## tetragonal MoTlOF2 (P4/mmm), P4/mmm-type ordering
PBEsol+DMFT results
linear specific heat coefficient γ: 31.570 mJ/(mol K²)